Calculated properties

We ran hybrid DFT (HSE06) on the nitrogen-strontium pair (N_O–Sr_La) in hexagonal lanthanum sesquioxide (P-3m1) (remark: shallow levels aren't counted) and found that its lowest charge at which the defect is stable is -2 e. We ran hybrid DFT (HSE06) on Ga on Zr's site next to Mg on Zr's site in monoclinic ZrO2 (P21/c) (remark: shallow levels aren't counted) and found that its lowest charge at which the defect is stable is -3 e. We ran hybrid DFT (HSE06) on the vacancy-hydrogen pair (V_Si–H_i) in 3C-carborundum (F-43m) (remark: v_Si–H_i can rearrange into a lower defect; shallow levels aren't counted) and found that its lowest charge at which the defect is stable is -1 e. We ran hybrid DFT (HSE06) on Mg on Zn's site next to N on O's site in InGaZnO4 (P2/m) (an ordered alloy) (remark: shallow levels aren't counted) and found that its lowest charge at which the defect is stable is -1 e. We ran hybrid DFT (HSE06) on oxygen on the arsenic site in cubic gallium monoarsenide (remark: the host may rearrange around O_As(-1); shallow levels aren't counted) and found that its lowest charge at which the defect is stable is -1 e. When S on N's site next to a vacancy of N in wurtzite AlN (P63mc) is calculated with hybrid DFT (HSE06) (remark: shallow levels aren't counted), the lowest charge at which the defect is stable is -2 e. When a germanium monovacancy in zinc-blende SiGe (F-43m) (atomically ordered alloy) is calculated with hybrid DFT (HSE06) (remark: v_Ge(-3) can rearrange into a lower defect; shallow levels aren't counted), the lowest charge at which the defect is stable is -3 e. When the aluminum-yttrium pair (Al_Hf–Y_Hf) in o-hafnium(IV) oxide (Pca2_1) is calculated with hybrid DFT (HSE06) (remark: shallow levels aren't counted), the lowest charge at which the defect is stable is -2 e. We ran hybrid DFT (HSE06) on a copper monovacancy in cuprite (red copper oxide) (remark: shallow levels aren't counted) and found that its lowest charge at which the defect is stable is -1 e.